MS0 predicts that TaNbPt8 (P4/m) has an electronic DOS in a window of about ±0.4 eV centered on the Fermi energy of 0.973 states/eV per atom and a ΔE_mix vs. I4/m TaPt4 and I4/m NbPt4 of -0.360 meV per atom.